DFT results

Within r2SCAN+rVV10, Bi2GeSe4 in R-3m (at a pressure of 1 GPa) is found to have a volume change of -2.430 %.
Within DFT (r2SCAN), MgZnS2 in I-42d (at 3 GPa) is found to have a volume change of -3.949 %.